Task: estimate the r²SCAN+rVV10 result for Ti2Mo2Se5Te3 (P3m1).
Answer: density of states within about 0.4 eV of the Fermi level 0.308 states/eV per atom

Q: What does MS-PBEl give for a neutral C<sub>i</sub> center in Ge<sub>3</sub>Ir<sub>4</sub>MgSr<sub>2</sub> (P-4m2, #115) (periodic cell with 30 atoms)?
A: The density of states within about 0.4 eV of the Fermi level is 0.381 states/eV per atom.